| Compound | Symmetry | Method | Result |
|---|---|---|---|
| Zr2Mn5Sn3 | Pmm2, #25 | DFT (r2SCAN) | unit cell volume 203.6 Å³; number of formula units Z 1 |
| CoPtSi4 | R-3m, #166 | hybrid DFT (HSE06) | unit cell volume (hexagonal axes, 18 atoms) 251.7 Å³ |
| beta′-NbRu | - | PET-OMat-S (machine-learned potential) | volume of the unit cell 32.21 Å³; number of formula units Z 1 |
| RbVF3 | Pm-3m, #221 | PBE+rVV10L | unit cell volume 73.84 Å³; number of atoms in the cell 5 |